DFT results

TiSbPoO6 (P312, trigonal) by HSE06 => computed band-gap energy 0.42 eV
YF3, O migration by the vacancy mechanism, orthorhombic, on F's site, paired with a vacancy of F, charge 0 by CCSD(T) embedded in RPA+ (remark: this method missed its lab check) => migration energy barrier for 3D percolation 0.58 eV
BaAlTaO5 (C2/c, monoclinic), electron carriers by r2SCAN + SOC => peak thermoelectric power factor per relaxation time at 300 K 26 ×10¹⁰ W/(m K² s), peak thermoelectric power factor per relaxation time at 600 K 40 ×10¹⁰ W/(m K² s), peak thermoelectric power factor per relaxation time at 900 K 51 ×10¹⁰ W/(m K² s)
RuRhCuGe (F-43m), 99Ru Mössbauer spectrum by r2SCAN => Ru isomer shift relative to Ru metal -0.61 mm/s, signed quadrupole coupling constant (QCC) of Ru 0.00 mm/s
Ca2Ir4InSn3 (P-4m2, tetragonal) by r2SCAN => electronic density of states at the Fermi level N(EF) 0.42 per eV per atom
Sr2ZnHfS5 (Cmc2_1, orthorhombic) by r2SCAN => EFG tensor eigenvalue Vzz for Zn 8.70 ×10²¹ V/m², zinc electric field gradient (EFG) asymmetry parameter 0.40, magnitude of the Zn quadrupole coupling constant 25.7 MHz, highest Zn NQR frequency 7.48 MHz, EFG tensor eigenvalue Vzz for Hf -14.5 ×10²¹ V/m², hafnium electric field gradient (EFG) asymmetry parameter 0.50
La4Ag3Zn2 (P-3m1) by r2SCAN => ρ × λ (worst axis) 27.5 ×10⁻¹⁶ Ω m²
K2TiSb2S6 (C2/m, monoclinic) by HSE06 => computed minimum direct energy gap 1.21 eV, computed band gap including spin-orbit coupling 1.12 eV, computed minimum vertical band gap in the presence of SOC 1.19 eV
(NH4)2C6O8N6 (C2/m) by r2SCAN+rVV10 => formation energy -0.23 eV atom⁻¹
Ti4InGeC2 (P-6m2, hexagonal), (11-20) facet, film thickness 4.6 Å by PBEsol => electron work function 3.64 eV
C7H5BF2O3 (P2_1/c, monoclinic) by r2SCAN+rVV10 => EFG tensor eigenvalue Vzz for B 2.96 ×10²¹ V/m², boron electric field gradient (EFG) asymmetry parameter 0.15, magnitude of the B quadrupole coupling constant 2.90 MHz, highest B NQR frequency 1.46 MHz
As2P (Cm, monoclinic) by r2SCAN+rVV10 (remark: without LO-TO splitting) => top zone-centre optical mode 384 cm⁻¹